Simulation summary

Compound; Symmetry; Case; Theory; Remark; Result
manganese chromate (MnCrO4); Cmcm; at 300 K; r2SCAN+U; -; "frequency below which phonons contribute 50% of κ_L in 100 nm grains 90 cm-1; frequency below which phonons contribute 90% of κ_L in 100 nm grains 190 cm-1"
stack of two WS2 monolayers; -; -; r2SCAN+rVV10; this method failed a lab check: work of separation; separation energy per unit area 0.346 J m-2
mercury(I) monofluorophosphate (Hg2PO3F); Ibam; -; r2SCAN shifted to the HSE06 gap; -; "n_∞ 1.91; high-frequency dielectric constant 3.64; refractive index at 589 nm 1.98; Δn (long-wavelength limit) 0.304; double refraction for 589 nm light 0.382; photon energy at which the direct absorption coefficient reaches 1 μm⁻¹ 3.64 eV"
sodium cerium protactinium telluride (Na3CePa2Te6); C2/m; -; hybrid DFT (HSE06); -; calculated energy band gap 0.0 eV
lithium barium niobium oxide (LiBa3NbO6); R-3c; -; DFT (r2SCAN); -; "number of electrons in occupied 5p states per Ba atom 5.9; DOS-weighted average of E − E_VBM over occupied Ba 5p states -10.52 eV; number of electrons in occupied 4d states per Nb atom 2.6; DOS-weighted average of E − E_VBM over occupied Nb 4d states -2.90 eV; number of electrons in occupied 2p states per O atom 5.2; DOS-weighted average of E − E_VBM over occupied O 2p states -1.38 eV"
La-Au-Zn compound La3Au2Zn4; C2/m; -; DFT (r2SCAN); -; stiffness matrix element C46 -10.5 GPa
HfNbInC; P-3m1; (01-11) surface; DFT (r2SCAN); -; surface energy σ 2.0 J m-2
strontium palladium gallium silicide (Sr2Pd3GaSi4); P-4m2; -; DFT (r2SCAN); -; "unscreened plasma energy of the conduction electrons 4.94 eV; lowest principal unscreened plasma frequency 3.34 eV; lowest plasmon excitation energy 14.73 eV; plasmonic figure of merit −ε′/ε″ at 633 nm 0.37; α_s (opaque sample) 38 %; visible light transmission (VLT) through a 10 nm film 35 %"